Crystal; Space group; Case; Functional; Remark; Result
SnS2O6; P-3m1, No. 164; -; DD-RSH-CAM; -; "calculated smallest valence-to-conduction band gap at the same k-point 6.339 eV; median optical excitation energy 13.66 eV"
Rb2Ag2PuTe4; C2/m; -; r2SCAN+rVV10; -; "electron effective mass at 4° from the a axis 2.1 m₀; b-axis electron effective mass 6.1 m₀; electron effective mass at 4° from c* 14 m₀"
TiHfCd2O6; R3, No. 146; -1.5% axial strain in the [0001] direction; HSE06; -; calculated band gap E_g 4.72 eV
CsZnP; P-6m2; -; PBEsol; -; frequency of the lowest Γ-point optical mode (negative values denote imaginary frequencies) 68.09 1/cm
Ga6InP7; R3m, No. 160; -; r2SCAN+D4; doubtful; effective mass of electrons 0.21 m₀
Pt3ZnO6; Cmmm, No. 65; -; HSE06; -; "clamped-ion dielectric permittivity ε(∞) 7.86; wavenumber of the lowest optical phonon at the Γ point 97 1/cm; highest phonon frequency at Γ with the non-analytical term correction 777 1/cm"
NbSr2Li3N4; Pnnm, No. 58; (010) slab, terminated by a half layer of N, with a half layer of Sr, a half layer of N and Li2Nb beneath, from the bulk band edges; r2SCAN; -; surface ionization energy 4.28 eV
SrAs2O6; P-31m, No. 162; Sr_i center; r2SCAN with HSE06 band edges; further charges may be stable; "(2+/0) level relative to the valence band maximum 3.81 eV; (2+/0) level's depth below the conduction band minimum 1.78 eV"
AlIr2YLa; Imm2, No. 44; -; r2SCAN; -; "number of 5d electrons per iridium atom in filled states 8.1; Ir 5d-band center vs. E_F (occupied states) -2.74 eV; number of 3p electrons per aluminum atom in filled states 2.1; Al 3p-band center vs. E_F (occupied states) -3.29 eV"
La2Cu2Ga; Immm; -; r2SCAN; -; "orbital-resolved DOS at E_F for La 5d (eV⁻¹ per La atom) 1.48; orbital-resolved DOS at E_F for La 4f (eV⁻¹ per La atom) 0.15; orbital-resolved DOS at E_F for Cu 3d (eV⁻¹ per Cu atom) 0.12; orbital-resolved DOS at E_F for Ga 4s (eV⁻¹ per Ga atom) 0.063; orbital-resolved DOS at E_F for Ga 4p (eV⁻¹ per Ga atom) 0.58"
Al4SbAs3; P-43m; -; PBEsol; -; "elastic shear modulus 36 GPa; Young's modulus (Y) 92 GPa"
hafnium germanate (HfGeO4); I41/a, No. 88; -; a search for hops corrected in HSE06 (with a learned potential, which alone relaxed some or all structures); -; copper interstitial migration energy along the most favorable pathway (HSE06) 0.832 eV
AlIrMnTa; F-43m, No. 216; -; r2SCAN; -; "dν/dP of the highest-wavenumber mode 2.3 cm-1/GPa; mode Grüneisen parameter of the highest-frequency phonon 1.81; lowest mode Grüneisen parameter γ_i, excluding modes below 50 cm-1 1.73; K 253 GPa"
Ag2Ga3Al; C2/m; -; r2SCAN; -; "L* value 90; a* value -1; CIELAB yellow-blue coordinate b* 1; CIELAB chroma C* 1"
USrRb2Se4; P2/m, No. 10; -; r2SCAN+rVV10; -; "electric field gradient V_zz at Sr 2.69 ×10²¹ V/m²; strontium electric field gradient (EFG) asymmetry parameter 0.75; Sr quadrupolar coupling constant C_Q (absolute value) 19.8 MHz; Sr NQR frequency ν_NQR (highest line) 3.15 MHz"
BiFrCl6; R-3, No. 148; -; HSE06; -; effective mass of electrons 1.11 m₀
MgSrSF2; P4mm, No. 99; -; r2SCAN; without LO-TO splitting; highest-frequency Γ mode without LO–TO splitting 386 1/cm
C14H6Dy2K2O18; P-1, No. 2; -; HSE06; 4f levels left out; calculated band gap E_g 4.52 eV
RhNiRbCl6; P312, No. 149; -; r2SCAN+U+rVV10; -; "Ni quadrupolar coupling constant C_Q (absolute value) 2.15 MHz; Ni NQR frequency ν_NQR (highest line) 1.07 MHz; electric field gradient V_zz at Rh 0.87 ×10²¹ V/m²; rhodium electric field gradient (EFG) asymmetry parameter 0.00; electric field gradient V_zz at Cl 15.9 ×10²¹ V/m²; chlorine electric field gradient (EFG) asymmetry parameter 0.89"
Na2CsBSeS2; Pmmn, No. 59; -; r2SCAN+rVV10; -; "effective mass of holes in the a direction 0.74 m₀; m_h* along c 1.3 m₀; m_h* (∥ b) 34 m₀"
MnCdPbCl6; P-31c, No. 163; -; r2SCAN+U+rVV10 shifted to the HSE06 gap; -; "long-wavelength refractive index 1.93; clamped-ion dielectric permittivity ε(∞) 3.71; real refractive index (589 nm) 1.98; birefringence in the long-wavelength limit 0.010; birefringence at a wavelength of 589 nm 0.010; Abbe number V_d 25"
Zn2Ba2CsF9; R3m, No. 160; -; r2SCAN; -; "energy above the ground-state hull 15 meV per atom; cohesive energy of the solid 4.46 eV atom⁻¹; crystal density 5.55 g/cm^3"
CdPb4Te5; I4/mmm, No. 139; under biaxial strain of -2% in the (001) plane; PBEsol; -; "E_strain 10.93 meV per atom; ⟨σ_∥⟩ (tension positive) -2.829 GPa"
Zn2PtSc; Pmmn, No. 59; -; r2SCAN; -; ρλ product along the least favorable axis 16.2 ×10⁻¹⁶ Ω m²
Sn4AgSe5; I4/m, No. 87; -; r2SCAN+rVV10; -; "ε_1 at 633 nm 23; imaginary permittivity ε″ at 633 nm 36"
copper(III) oxide (Cu2O3); R-3c, No. 167; -; r2SCAN; -; "average vibrational frequency of the copper atoms 257 1/cm; average vibrational frequency of the oxygen atoms 439 1/cm"
CrV2S4Se2; P3m1, No. 156; under biaxial strain of +1.5% in the (0001) plane; r2SCAN+rVV10; -; "density of electronic states g(E) within roughly 0.2 eV on either side of the Fermi level 0.347 states/eV per atom; spin polarisation in the vicinity of the Fermi level 19.20 %; highest spin magnetic moment among all atomic sites 2.386 μ_B"
cadmium selenide (000-1) with a dinickel germanide overlayer; -; -; r2SCAN; -; specific interfacial energy 1.12 J/m²
tetragonal scandium vanadate (110) covered by cubic germanium telluride (100); -; -; r2SCAN+rVV10; -; "work of separation per unit area 0.295 J/m²; shortest distance across the interface 2.01 angstrom; interface dipole -0.793 eV"
In4ScCl7; C2/m, No. 12; -; r2SCAN+rVV10; -; "energy above the ground-state hull 32 meV per atom; cohesive energy of the solid 3.48 eV atom⁻¹; crystal density 3.65 g/cm^3"
Hg3SbS4; P-43m, No. 215; -; HSE06; -; formation energy from the elements 0.01 eV atom⁻¹
MnBaLiO3; Cmcm, No. 63; evaluated at temperature T = 300 K; r2SCAN+U; -; "lattice thermal conductivity κ_L in the a direction 2.8 W/(m·K); κ_ph ∥ b 2.5 W/(m·K); κ_L,c 4.7 W/(m·K)"